DFT results

According to r2SCAN+U, monoclinic Li7Mn20O40 [Cm] has a volume of the conventional unit cell of 1388 Å³ and a number of atoms in the cell of 134.
According to PET-OMAD-S (machine-learned potential), AgAl7 [Cmmm] has a volume of the conventional unit cell (Z = 2) of 261.2 Å³ and a volume per atom of 16.33 Å³.
According to DFT-r2SCAN, α2-Ti3Al has a volume of the conventional unit cell of 132.5 Å³, a number of formula units Z of 2 and a volume per atom of 16.56 Å³.
According to r2SCAN+rVV10, Pd2Ag3Au4 [Cm] has a volume of the conventional unit cell of 297.0 Å³ and a number of formula units Z of 2.
At the rev-vdW-DF2 level, rhombohedral ordered InSe0.125S0.875 [R3m] shows a volume of the conventional unit cell (hexagonal axes) of 1306 Å³ and a number of atoms in the cell of 48.
According to DFT-r2SCAN, tetragonal La3Lu4Pd2Ag3 [P4/mmm] has a volume of the conventional unit cell (Z = 1) of 292.9 Å³.
According to DFT-PBEsol, hexagonal Ta4AuC2S [P-6m2] has a volume of the conventional unit cell (Z = 1) of 110.9 Å³.
According to r2SCAN+rVV10, orthorhombic TiGeO4 [Cmmm] has a volume of the conventional unit cell (12 atoms) of 117.8 Å³.
According to r2SCAN+D4, tetragonal Ba2LaAgF8 [I4/mmm] has a volume of the conventional unit cell (24 atoms) of 428.0 Å³.
According to DFT-PBEsol, hexagonal MoC2 [P6222] has a volume of the conventional unit cell (9 atoms) of 76.89 Å³ and a volume per atom of 8.544 Å³.
According to DFT-r2SCAN, orthorhombic CrWO4 [Cmmm] has a volume of the conventional unit cell of 125.8 Å³, a number of formula units Z of 2 and a volume per atom of 10.48 Å³.
According to r2SCAN+rVV10, PbC2O4 [P-1] has a volume of the conventional unit cell (Z = 2) of 179.1 Å³.
At the DFT-r2SCAN level, rhombohedral IrCu [R-3m] shows a volume of the conventional unit cell (hexagonal axes, Z = 3) of 78.97 Å³ and a volume per atom of 13.16 Å³.
At the DFT-r2SCAN level, cubic Sc3MgAl12 [Im-3m] shows a volume of the conventional unit cell (32 atoms) of 548.5 Å³.
At the DFT-r2SCAN level, orthorhombic Rh6SnPb [Cmmm] shows a volume of the conventional unit cell (16 atoms) of 247.2 Å³ and a volume per atom of 15.45 Å³.
According to MACE-MPA-0 (machine-learned potential), tetragonal La2Ni2In [P4/mbm] has a volume of the conventional unit cell (Z = 2) of 228.0 Å³.
According to r2SCAN+rVV10, monoclinic K2NaTlBr4 [P2/m] has a volume of the conventional unit cell of 265.4 Å³ and a number of formula units Z of 1.
At the LAK level, La2YScO6 [R3] shows a volume of the conventional unit cell (hexagonal axes) of 468.6 Å³ and a number of formula units Z of 3.
At the PET-OMat-S (machine-learned potential) level, cubic Sr2CoVO6 [Fm-3m] shows a volume of the conventional unit cell (40 atoms) of 454.1 Å³ and a volume per atom of 11.35 Å³.
At the DFT-r2SCAN level, rock salt TaC [Fm-3m] shows a volume of the conventional unit cell of 88.83 Å³ and a number of atoms in the cell of 8.
At the DFT-r2SCAN level, tetragonal Ta8CoSi3 [P4/nnc] shows a volume of the conventional unit cell (24 atoms) of 381.4 Å³.
According to DFT-r2SCAN, ScFe6Ga6 [Immm] has a volume of the conventional unit cell (26 atoms) of 359.8 Å³ and a volume per atom of 13.84 Å³.
At the r2SCAN+D3(BJ) level, C2I4O2Pt2 [C2/c] shows a volume of the conventional unit cell (40 atoms) of 1155 Å³.
According to DFT (LDA), trigonal ZrAl5C4 [P3m1] has a volume of the conventional unit cell (10 atoms) of 123.2 Å³.
At the DFT-PBEsol level, monoclinic Ag8In2Ga [C2/m] shows a volume of the conventional unit cell of 382.5 Å³, a number of formula units Z of 2 and a volume per atom of 17.38 Å³.
According to DFT-PBEsol, CuNb2Sb3 [P-4m2] has a volume of the conventional unit cell of 115.4 Å³ and a number of formula units Z of 1.
At the DFT-r2SCAN level, monoclinic Pd5B2 [C2/c] shows a volume of the conventional unit cell (Z = 4) of 347.8 Å³.
According to DFT-r2SCAN, hexagonal Hf2S [P63/mmc] has a volume of the conventional unit cell (Z = 2) of 115.9 Å³ and a volume per atom of 19.32 Å³.
According to DFT-PBEsol, hexagonal TaSiC2 [P63mc] has a volume of the conventional unit cell (8 atoms) of 97.18 Å³.
According to PBE+D3, hcp Gd [P63/mmc] has a volume of the conventional unit cell of 61.46 Å³ and a number of atoms in the cell of 2.
According to SOGGA11, monoclinic Zn2SnSeS3 [Cm] has a volume of the conventional unit cell (Z = 2) of 367.0 Å³.
According to DFT-PBEsol, tetragonal Sr2ZrHfO6 [I4/m] has a volume of the conventional unit cell of 272.1 Å³ and a number of formula units Z of 2.